When CeCr(BO3)2 [R-3] (at T = 600 K) is calculated with r2SCAN+U, the median phonon MFP for thermal transport is 14 nm, the median group velocity of heat-carrying phonons is 3.4 km s⁻¹ and the median relaxation time of heat-carrying phonons is 4.3 ps. We ran r2SCAN on IrO2/6H-SiC(000-1) and found that its interface energy E_int is -2.69 J m-2. When SrCa2SnO [P4/mmm] is calculated with r2SCAN, the total DOS at the Fermi energy calculated with SOC is 0.005 per eV per atom. We ran r2SCAN+rVV10 on RbCH4 [Pnma] and found that its mean Rb Bader volume is 84.9 Å^3, its mean C Bader volume is 13.0 Å^3 and its mean H Bader volume is 9.7 Å^3. We ran r2SCAN with HSE06 band edges on F replacing S in Na6MgS4 [P63mc] (6c site at fractional coordinates (0.19, 0.81, 0.6), growth optimized for forming this defect) and found that its E_f(q = +1, EF = E_VBM) is -1.71 eV. When Eu2Os2Si2B [C2/m] is calculated with r2SCAN, the D(EF) is 0.93 per eV per atom. When a complex of Li replacing Ga and C replacing Ga in wurtzite GaN [P63mc] is calculated with HSE06 (remark: the host may rearrange around C_Ga–Li_Ga(+2)), the binding energy of the complex for p-type limit, EF = Ev (energy cost of separating the pair) is 1.54 eV. When Au2PdAl [Fmmm] is calculated with r2SCAN, the elastic constant C44 is 16.7 GPa, the elastic constant C55 is 33.1 GPa and the elastic constant C66 is 60.6 GPa. When NpIrSn [Amm2] is calculated with r2SCAN, the mean Np Bader volume is 20.5 Å^3, the mean Ir Bader volume is 24.1 Å^3 and the mean Sn Bader volume is 20.2 Å^3. We ran HSE06 on Mg2PtS4 [Imma] and found that its calculated bandgap is 1.03 eV. We ran r2SCAN on VCoRhZn [P4mm] and found that its intraband plasma frequency is 2.64 eV, its rms band velocity at the Fermi level is 2.44 ×10⁵ m/s, its resistivity–mean free path product (ρλ) is 18.8 ×10⁻¹⁶ Ω m², its ωp,min is 2.55 eV, its largest principal value of ωp is 2.81 eV and its resistivity × MFP along the best axis is 16.8 ×10⁻¹⁶ Ω m². When CoGa(110) (Pm-3m) deposited on CaS(100) (Fm-3m) is calculated with r2SCAN+rVV10, the minimum interfacial distance is 2.37 Å and the interface dipole Δ is 2.32 eV. When LaIr2Ga3 [Cmcm] is calculated with r2SCAN, the net magnetic moment μ is 0.00 μB/atom. We ran r2SCAN on the (100) surface of TmNiB4 [Pbam] (ending in B over TmNiB2, B, B and TmNiB) and found that its outward displacement of the outermost B atoms relative to the slab centre is -0.28 Å. When Sc3Si5/InGaAs2(001) is calculated with r2SCAN, the interface energy E_int is 0.05 J m-2. We ran HSE06 with spin–orbit coupling on hole-type charge carriers in InGa2As3 [Cc] and found that its Seebeck coefficient (1e+18 cm⁻³ doping, 600 K) is 544 uV/K, its Seebeck coefficient (1e+19 cm⁻³ doping, 600 K) is 348 uV/K, its Seebeck coefficient (1e+20 cm⁻³ doping, 600 K) is 175 uV/K and its Seebeck coefficient (1e+21 cm⁻³ doping, 600 K) is 72 uV/K. When SrRh2Zn3 [P6/mmm] is calculated with r2SCAN, the E_form is -0.46 eV/atom. When Au8ZnSn2 [C2/m] is calculated with r2SCAN, the ρ × λ (worst axis) is 18.9 ×10⁻¹⁶ Ω m². We ran r2SCAN with HSE06 band edges on interstitial P in wurtzite ZnO [P63mc] (remark: further charges may be stable) and found that its (+1/0) CTL below the CBM is 0.03 eV. We ran r2SCAN+U on MnSn(PO4)2 [P21/m] (at 600 K) and found that its ω at 50% κph accumulation is 53 1/cm and its ω at 90% κph accumulation is 157 1/cm. We ran BEEF-vdW on PtCu3Al6 [P3m1] ((0001) biaxial strain, ε∥ = +2.4%, ε⊥ = 0) and found that its DOS within ~0.2 eV of EF is 0.313 states/eV per atom, its E(ε) − E(0) is 13.12 meV/atom and its mean in-plane stress (negative in compression) is 5.311 GPa. We ran PBEsol on zincblende MgSe ((001) plane strained biaxially by +3%) and found that its lowest optical phonon frequency at Γ (imaginary shown as negative) is 253.1 1/cm, its ε∞ (isotropic average) is 4.793, its n∞ (orientational average) is 2.189 and its birefringence (ne − no) is -0.011. In the lab, unstrained MgSe (phase not stated) shows a refractive index of 2.42 (at 589 nm). In the lab, unstrained MgSe (rock-salt, Fm-3m) shows an electronic permittivity of 5.95. We ran r2SCAN+rVV10 with HSE06 band edges on an interstitial H atom in TlDySe2 [R-3m] (at the defect's most favorable μ limit) and found that its formation energy with the Fermi level at midgap is 1.40 eV. We ran r2SCAN on Ti3PS3 [I4132] and found that its ε2 at 0.5 eV excluding the intraband (Drude) term is 79, its ε2 at 0.75 eV excluding the intraband (Drude) term is 59, its ε2 at 1 eV excluding the intraband (Drude) term is 27, its ε2 at 1.25 eV excluding the intraband (Drude) term is 15, its ε2 at 1.5 eV excluding the intraband (Drude) term is 11 and its ε2 at 2 eV excluding the intraband (Drude) term is 10.